First-principles data

| formula | space group | functional | remark | result |
|---|---|---|---|---|
| B2 In1 Mo1 O6 | No. 15 | DFT (r2SCAN) | - | shear modulus 79 GPa; modulus of elasticity 207 GPa |
| Ba1 S3 Sn1 | No. 62 | r2SCAN with spin–orbit coupling | The undoped crystal's own electrons and holes change the coefficient by 10 μV/K or more up to 10¹⁸ per cm³ at 900 K, and the second set's often at heavier doping and lower temperature too. Those values hang on the gap, and on giving electrons and holes the same relaxation time. r2SCAN usually makes a gap too narrow | intrinsic thermopower at 600 K -253 μV K⁻¹; intrinsic thermopower at 900 K -189 μV K⁻¹ |